First-principles data

Q: What does r²SCAN shifted to the HSE06 gap give for NpKCsO$_4$ in I4mm?
A: The ordinary refractive index at 589 nm is 1.94 and the refractive index n in the crystallographic c direction at λ = 589 nm is 1.93.